Calculated properties

| compound | space group | functional | remark | result |
|---|---|---|---|---|
| Sn7Zr10 | P-31m, #162 | r²SCAN+rVV10 | - | conventional cell volume 382.0 Å³; number of atoms in the cell 17 |
| Cl6Cs5In | C2/m, #12 | r²SCAN+rVV10 | - | cell volume V (Z = 2) 951.4 Å³ |
| AlMg3O6Sc | Cm, #8 | MACE-MPA-0 (machine-learned potential) | - | volume of the unit cell 263.3 Å³; number of atoms in the cell 22 |
| InLiO2 | Pna21, #33 | DFT (r2SCAN) | - | volume of the conventional unit cell 203.7 Å³; number of atoms in the cell 16; volume per atom 12.73 Å³ |
| V2O | P-3m1 | DFT-PBEsol | - | cell volume 30.64 Å³; number of formula units Z 1 |
| Se3Te | P3121, #152 | DFT (r2SCAN) | - | unit cell volume 367.7 Å³; number of atoms in the cell 12 |
| Al3Fe2 | P-3m1, #164 | DFT (LDA) | not the ground state; doubtful | unit-cell volume (5 atoms) 66.99 Å³; volume per atom 13.40 Å³ |
| In2PSb | P-4m2 | revTPSS | - | volume of the unit cell 121.0 Å³; number of formula units Z 1 |
| beta-Y2Si2O7 | C2/m | DFT-PBE | - | unit-cell volume (22 atoms) 293.2 Å³ |
| CsGeO | I4/mmm, #139 | DFT (r2SCAN) | - | unit-cell volume (12 atoms) 377.6 Å³; volume per atom 31.47 Å³ |
| OPb3Sn | Pm-3m, #221 | MACE-MPA-0 (machine-learned potential) | - | cell volume V (Z = 1) 130.4 Å³ |
| AuIn2 | Fm-3m, #225 | revTPSS | - | cell volume V (12 atoms) 279.6 Å³ |